Computed values

| Formula | Space group | Functional | Electron-phonon-coupling-weighted log-average phonon energy [meV] | London magnetic penetration depth of the defect-free crystal [nm] | Clean-limit coherence length [nm] | Relative spread of the superconducting gap Δk across the Fermi surface [%] | Twice the first moment of the Eliashberg function α²F(ω) [meV²] |
|---|---|---|---|---|---|---|---|
| HfScSn | No. 194 | PBEsol | 12.6 | 63 | 79 | 39 | 159 |
| AlB2-type NbB2 | P6/mmm | PBEsol | 33.0 | 30 | 80 | 50 | 1462 |